Computed values

CsIBr2 (cesium dibromoiodide) (space group Pnma, No. 62)
functional: r2SCAN+rVV10
magnetic moment per atom: 0.00 μ_B/atom

Cu3Zr2Si (space group R-3m, No. 166), using the Zr2Rh3Si cell parameters
functional: PBEsol
magnetic moment per atom: 0.31 μ_B/atom

Al2GaPd5 (space group Cmmm, No. 65)
functional: r²SCAN
magnetic moment per atom: 0.00 μ_B/atom

PuAgTl2Cl6 (space group P21/c, No. 14)
functional: r2SCAN+U
magnetic moment per atom: 0.50 μ_B/atom

Hf2ON2 (space group P1, No. 1)
functional: r2SCAN+rVV10
magnetic moment per atom: 0.00 μ_B/atom

ZrMgTe3 (space group P63/mmc, No. 194)
functional: r2SCAN+rVV10
magnetic moment per atom: 0.00 μ_B/atom

Ga7FeMn2N10 (space group P-4m2, No. 115)
functional: PBEsol
magnetic moment per atom: 0.00 μ_B/atom

Eu2CuO4 (space group I4/mmm)
functional: r2SCAN+U
magnetic moment per atom: 0.00 μ_B/atom